{"formula": "FeGaN2", "sg": "P-4m2, tetragonal", "xc": "DFT-PBEsol", "remark": "doubtful: the cell and its end members may not have kept one structure", "energy of mixing from GaN and FeN in the F-43m structure [meV/atom]": 333.6}